| Compound | Symmetry | System | Method | Remark | Result |
|---|---|---|---|---|---|
| ZrNbB4 (zirconium niobium boride) | P6/mmm, No. 191 | - | DFT-r2SCAN | - | temperature coefficient of resistance (TCR) at room temperature 0.49 % per K; volume resistivity at 77 K 0.41 micro-ohm cm; lowest 8 nm nanowire resistivity among the three axes at room temperature 16 micro-ohm cm; 300 K current-weighted mean free path of conduction electrons 15 nm; τ_Drude (300 K) 15 fs; electronic thermal conductivity LσT at room temperature (Wiedemann–Franz) 110 W/m·K |
| BaSb2O4 | C2/m, No. 12 | - | r2SCAN+rVV10 | without LO-TO splitting | maximum zone-center phonon frequency (no LO-TO splitting) 737 cm-1 |
| Y2InS (yttrium indium sulfide) | P6_3/mmc, No. 194 | - | DFT-r2SCAN | - | theoretical E_gap 0.0 eV |
| Li2InCl3 | P-4m2 | at 4 GPa | DFT-r2SCAN | - | lowest zone-center optical phonon frequency (negative if imaginary) 28.84 cm-1; average high-frequency dielectric constant 3.769; direction-averaged n(0) 1.941; extraordinary minus ordinary refractive index -0.174 |